## CaNiGa6 [P4/mmm], lattice parameters set to CaAuGa6 values
PBEsol results
resistivity ρ at 300 K: 19.9 μΩ·cm

## Ag2HgO2 [P43212]
r2SCAN results
electron effective mass in the ab plane: 1.5 m_e
effective electron mass in the c direction: 0.64 m_e

## Ba3As2 [I-42d]
r2SCAN+rVV10 results
ΔE_hull: 0.0 meV atom⁻¹
cohesive energy per atom: 3.91 eV atom⁻¹
mass per unit volume: 5.03 g cm⁻³
experiment: Ba3As2 (phase not stated): density 4.1 g/cm³ (288 K)

## Mg2VO3 [Immm]
r2SCAN+U results
largest site-resolved magnetic moment: 2.18 μB
magnetisation μ0M: 0.00 T
min(E_non-FM) − EFM: -173 meV per magnetic atom

## ML titanium trisulfide in contact with copper (111)
r2SCAN+rVV10 results
remark: the sheet didn't stay whole
unrelaxed interfacial cleavage energy: 1.93 J m-2
out-of-plane spacing between the 2D layer and the electrode: 2.15 Å
work function Φ of the contact: 4.86 eV
change in vacuum level upon adsorption of the 2D material: 0.206 eV

## Ruddlesden–Popper Ba3Sn2O7, substitutional indium on the tin site, 1 in every 4 substituted
HSE06 results
remark: doubtful: the cell isn't fully relaxed
ΔE_sub: 2.83 eV

## Ni8Ge2Sb [C2/m]
r2SCAN results
ρλ along the worst axis: 14.0 ×10⁻¹⁶ Ω m²

## C7H8N2OS [P21/c]
r2SCAN+rVV10 results
electron density-of-states effective mass: 7.6 m_e
conduction-band effective DOS at 300 K: 5.3e+20 cm⁻³
spacing of the two lowest CBs: 0.00 eV
hole effective mass mh*: 20 m_e
hole DOS effective mass: 13 m_e
effective valence band density of states (300 K): 1.1e+21 cm⁻³

## Y2ZnPtO6 [P21/c]
r2SCAN results
electron effective mass along b: 1.3 m_e
electron effective mass at 9° from the normal to the ab plane: 2.0 m_e
electron effective mass me* at 9° from a: 2.9 m_e

## InB4P2As3 [Imm2]
SCAN results
density of states within about 0.2 eV of the Fermi energy: 0.092 states/eV per atom

## Cu2MgSiSe2S2 [Fmm2]
r2SCAN with HSE06 band edges results
p-type limit of EF − EV: 0.03 eV
n-type Fermi-level limit below the conduction band edge: 1.35 eV

## TeSeO [P21/m]
HSE06 with spin–orbit coupling results
ni at 900 K: 9.7e+14 cm⁻³